Calculated properties

Q: What does r2SCAN give for monoclinic wolframite-type CuWO₄ (P2/c)?
A: The ΔHf is -1.8 eV atom⁻¹.
When CuWO4 (P-1) is measured, the formation enthalpy is -1105 kJ/mol (298 K).

Q: What does MACE-MPA-0 (machine-learned potential) give for Rb₅AgO₂Te (P4/mmm)?
A: The ΔHf is -1.0 eV atom⁻¹.

Task: estimate the r2SCAN result for Ca₂CuFeO₃Se (P4/nmm).
Answer: ΔHf -2.1 eV atom⁻¹

Q: What does revPBE give for LiOH (P4/nmm) (remark: it relaxed far from the starting structure)?
A: The ΔHf is -1.5 eV atom⁻¹.
Experiment gives LiOH (P4/nmm) a formation enthalpy of -487.6 kJ/mol (SnO type, 298 K).

Task: estimate the r2SCAN result for Ni₅Ge (C2/m).
Answer: ΔHf -0.1 eV atom⁻¹

Task: estimate the r2SCAN result for Sr4HfTiO8 (Cmmm).
Answer: ΔHf -3.4 eV atom⁻¹

Task: estimate the r2SCAN result for CrIrSi₂ (Pm3̄m).
Answer: ΔHf -0.3 eV atom⁻¹

Task: estimate the r2SCAN result for LaAu₃F₁₂ (R3̄c).
Answer: ΔHf -2.0 eV atom⁻¹

Task: estimate the MACE-MPA-0 (machine-learned potential) result for LaO₃ (Cmcm).
Answer: ΔHf -2.3 eV atom⁻¹

Task: estimate the r2SCAN+U+rVV10 result for TlCuMn2Cl6 (C2/c).
Answer: ΔHf -1.2 eV atom⁻¹

Q: What does r2SCAN+rVV10 give for C16H10N4O8Zn2 (P21/c)?
A: The ΔHf is -0.5 eV atom⁻¹.

Q: What does r2SCAN give for AgAuIn₂Te₄ (I4̄)?
A: The ΔHf is -0.3 eV atom⁻¹.